| Crystal | Space group | System | Functional | Result | experiment |
|---|---|---|---|---|---|
| Ag₅Zn₃ intermetallic | Cmmm | - | MACE-MPA-0 (machine-learned potential) | bulk modulus K 78 GPa | - |
| LaTi₀.₆₂₅Sc₀.₃₇₅O₃ | Pnma | disordered solid solution | r2SCAN+U | mean absolute spin magnetic moment within Ti atomic spheres 0.65 Bohr magnetons | - |
| rock-salt NaF | - | - | r2SCAN, quasi-harmonic to first order | direction-averaged linear expansion coefficient αL(300 K) computed with the r2SCAN functional 30.5 ppm/°C; average Grüneisen parameter at 300 K (r2SCAN) 1.54; r2SCAN thermal pressure coefficient at 300 K 4.66 MPa/K | linear thermal expansion coefficient = 33.5 10⁻⁶/K (300 K), Grüneisen parameter = 1.51 (298 K) |
| SrSiS3 | Pm-3m | - | MACE-MPA-0 (machine-learned potential) | longitudinal sound velocity vl (polycrystalline) 5.779 km/s; polycrystalline shear wave velocity 3.180 km/s; Debye temperature derived from elastic moduli 386.0 K | - |